Simulation summary

Formula	Space group	System	Functional	Result	observed
BaBr2	Pbca	-	r2SCAN	mass density 4.21 g/cm3; E_compound − E_competing phases 29 meV per atom; energy of cohesion 4.08 eV per atom	BaBr2 (Pnma): density = 4.78 g/cm³ (printed as specific gravity), cohesive energy = 4.04 eV per atom (heats of formation)
RbLa2CuSe4	Cmcm	-	r2SCAN	mass density 5.20 g/cm3; energy of cohesion 4.66 eV per atom	-
HfBrCl	P3m1	-	r²SCAN+rVV10	mass density 7.27 g/cm3; E_compound − E_competing phases 51 meV per atom; energy of cohesion 4.75 eV per atom	-
Ca2CoFeO6	R-3	-	r²SCAN+U	mass density 4.57 g/cm3; E_compound − E_competing phases 67 meV per atom	-
YZnPO	R-3m	-	r2SCAN	mass density 5.09 g/cm3; E_compound − E_competing phases -39 meV per atom; energy of cohesion 5.04 eV per atom	-
InGa2AlP4	Pm	-	PBEsol	mass density 3.926 g/cm3; average nearest-neighbour interatomic distance 2.376 Å; lattice parameter a 6.444 Å; length of lattice vector b 3.909 Å; cell parameter along the c axis 6.803 Å; lattice parameter β (conventional cell) 90.06 deg	-
ThTe3	P2_1/m	-	r²SCAN+rVV10	mass density 7.15 g/cm3; E_compound − E_competing phases -24 meV per atom; energy of cohesion 4.61 eV per atom	density = 7.4 g/cm³ (monoclinic, pycnometric)
Cs2Po	Pnma	-	r²SCAN+rVV10	mass density 5.16 g/cm3; E_compound − E_competing phases -132 meV per atom; energy of cohesion 2.47 eV per atom	-
orthorhombic SnS	Pnma	-	rev-vdW-DF2	mass density 5.08 g/cm3; E_compound − E_competing phases -123 meV per atom	density = 5.2 g/cm³ (orthorhombic)
LaPtGe	P-6m2	-	r2SCAN	mass density 9.78 g/cm3; E_compound − E_competing phases 30 meV per atom; energy of cohesion 5.67 eV per atom; density of states at the Fermi energy 0.74 per eV per atom	-
Ca2IrH6	P-3m1	-	r2SCAN	mass density 4.79 g/cm3; energy of cohesion 3.39 eV per atom; density of states at the Fermi energy 0.23 per eV per atom	-
ScRu2Pd2Al3	P-4m2	-	r2SCAN	mass density 7.83 g/cm3; energy of cohesion 5.31 eV per atom; density of states at the Fermi energy 0.266 per eV per atom	-
ThVN3	Pmc2_1	-	r2SCAN	mass density 9.02 g/cm3; energy of cohesion 6.47 eV per atom	-
LaNiPb	I4_1md	-	r2SCAN	mass density 8.92 g/cm3; energy of cohesion 4.25 eV per atom; density of states at the Fermi energy 0.757 per eV per atom	-
LiBa2LaPb2	P-4m2	-	PBE	mass density 6.07 g/cm3; E_compound − E_competing phases -3 meV per atom; energy of cohesion 3.12 eV per atom; density of states at the Fermi energy 0.03 per eV per atom	-
1T'-TaTe2	C2/m	-	r²SCAN+rVV10	mass density 9.04 g/cm3; E_compound − E_competing phases -41 meV per atom; energy of cohesion 4.88 eV per atom; density of states at the Fermi energy 0.34 per eV per atom	density = 9.4 g/cm³
HfTiGe	I4/mmm	-	r2SCAN	mass density 9.33 g/cm3; E_compound − E_competing phases -54 meV per atom; density of states at the Fermi energy 0.51 per eV per atom	-
Ca2CuBe2As3	P3m1	-	r²SCAN+rVV10	mass density 4.32 g/cm3; E_compound − E_competing phases 42 meV per atom; energy of cohesion 3.98 eV per atom; density of states at the Fermi energy 0.06 per eV per atom	-
Cs2CdI4	C222_1	-	r²SCAN+rVV10	mass density 4.36 g/cm3; E_compound − E_competing phases 21 meV per atom; energy of cohesion 2.57 eV per atom	-
TaI2Cl2	Immm	-	r²SCAN+rVV10	mass density 5.57 g/cm3; E_compound − E_competing phases -21 meV per atom; energy of cohesion 3.89 eV per atom	-
cubic GaAs	-	-3% (001) biaxial strain	PBEsol	mass density 5.474 g/cm3; average nearest-neighbour interatomic distance 2.426 Å; distance from gallium to the closest atom in its first coordination shell 2.426 Å; maximum first-shell Ga–neighbour separation r_max 2.426 Å; out-of-plane strain normal to (001) 2.688 %	unstrained GaAs (cubic, F-43m): density = 5.31 g/cm³ (298 K)
LuPtSi	Pnma	-	PBE	mass density 12.24 g/cm3; E_compound − E_competing phases -57 meV per atom; energy of cohesion 5.93 eV per atom; density of states at the Fermi energy 0.39 per eV per atom	-
AlH3TeO6	P1	-	r²SCAN+rVV10	mass density 4.04 g/cm3; E_compound − E_competing phases 50 meV per atom; energy of cohesion 4.34 eV per atom	-
RhBe3Zn2	R-3m	-	r2SCAN	mass density 6.51 g/cm3; E_compound − E_competing phases 100 meV per atom; energy of cohesion 3.56 eV per atom; density of states at the Fermi energy 0.21 per eV per atom	-